Calculated properties

r²SCAN+U+rVV10 gives Br7 Cs1 Ti2 (space group P21/m) a unit-cell volume of 618.4 Å³ and a number of atoms in the cell of 20.

MACE-MPA-0 (machine-learned potential) predicts that Cd1 Mg1 O6 Sn4 (space group Pm) has a volume of the conventional unit cell (12 atoms) of 226.4 Å³.

PBE+D3(BJ) predicts that H2 Nb1 O6 Ta1 (space group R3) has a unit cell volume (hexagonal axes) of 313.3 Å³ and a number of atoms in the cell of 30.

HSE predicts that Ga1 O8 P1 V2 (space group C2/m) has a unit cell volume (Z = 2) of 261.6 Å³.

PET-OMAD-S (machine-learned potential) gives Al2 Li1 Ru1 (space group Fm-3m) a volume of the unit cell (16 atoms) of 212.9 Å³ and a volume per atom of 13.31 Å³.

r²SCAN predicts that Cd1 Mg3 S4 (space group P-43m) has a unit cell volume of 186.0 Å³, a number of formula units Z of 1 and a volume per atom of 23.25 Å³.

HSE gives Mg2 P4 Si1 Sn1 (space group I-4) a unit cell volume (16 atoms) of 365.1 Å³ and a volume per atom of 22.82 Å³.

GGA-PBEsol predicts that HfZrBe4 (space group P6/mmm) has a cell volume V of 78.48 Å³ and a number of formula units Z of 1.

HISS+SOC predicts that La4CuIn3 (space group Pmm2) has a cell volume V of 251.4 Å³, a number of atoms in the cell of 8 and a volume per atom of 31.43 Å³.

GGA-PBEsol gives Cu4 Pd1 Sn1 (space group F-43m) a cell volume V (24 atoms) of 322.7 Å³.

PET-OMAD-S (machine-learned potential) gives As1 B1 Ga1 P1 (space group R3m) a unit cell volume (hexagonal axes) of 199.1 Å³ and a number of atoms in the cell of 12.

GGA-PBEsol predicts that Cu1 La1 Mg1 (space group P4/nmm) has a cell volume (Z = 2) of 136.5 Å³.